## triclinic Cs3RbTlAl3S8 (P-1, #2)
r2SCAN results
conventional cell volume (Z = 2): 929.9 Å³

## monoclinic BiMgO2Cl (P21/m, #11)
r2SCAN+rVV10 results
conventional cell volume: 176.0 Å³
number of formula units Z: 2
volume per atom: 17.60 Å³

## rhombohedral PbRuP2 (lead ruthenium phosphide) (R3m, #160)
PBEsol results
conventional cell volume (hexagonal axes): 263.8 Å³
number of atoms in the cell: 12

## orthorhombic BaSr7Pb2Te10 (barium strontium lead telluride) (Amm2, #38)
PET-MAD-S 1.6 (machine-learned potential) results
conventional cell volume: 1503 Å³
number of formula units Z: 2

## CaBGeN (P4/nmm)
MACE-MPA-0 (machine-learned potential) results
conventional cell volume: 110.4 Å³
number of formula units Z: 2

## tetragonal Sr2ZrSnO6 (strontium zirconium tin oxide) (I4/m, #87)
BLYP results
conventional cell volume: 291.8 Å³
number of atoms in the cell: 20
volume per atom: 14.59 Å³

## monoclinic MgHg2Zn3O6 (magnesium mercury zinc oxide) (C2, #5)
MACE-MPA-0+D3(BJ) (machine-learned potential) results
conventional cell volume: 331.6 Å³
number of formula units Z: 2

## monoclinic TaNbSe5 (tantalum niobium selenide) (Pm, #6)
MACE-MPA-0 (machine-learned potential) results
conventional cell volume (7 atoms): 197.8 Å³
volume per atom: 28.25 Å³

## B20 cobalt monogermanide (P213, #198)
PBE results
conventional cell volume: 99.81 Å³
number of formula units Z: 4

## monoclinic Ni2Sc8N8H (C2/m, #12)
r2SCAN results
conventional cell volume: 418.0 Å³
number of atoms in the cell: 38

## tetragonal AgCuZnGeSe4 (I-4, #82)
HSE06 results
conventional cell volume: 377.0 Å³
number of atoms in the cell: 16

## rhombohedral Li9N2Br3 (R-3c, #167)
r2SCAN results
conventional cell volume (hexagonal axes): 1412 Å³
number of formula units Z: 6

## orthorhombic BaSrCdCl6 (barium strontium cadmium chloride) (Imm2, #44)
HSE06 results
conventional cell volume (Z = 2): 510.6 Å³

## orthorhombic cadmium monoantimonide (CdSb) (Pbca, #61)
BEEF-vdW results
conventional cell volume: 503.2 Å³
number of formula units Z: 8
volume per atom: 31.45 Å³

## monoclinic Lu10PN (P2/m, #10)
HSE06 results
conventional cell volume: 321.2 Å³
number of formula units Z: 1

## Lu2Sc2InN5 (C2)
HSE06 results
conventional cell volume: 499.5 Å³
number of atoms in the cell: 40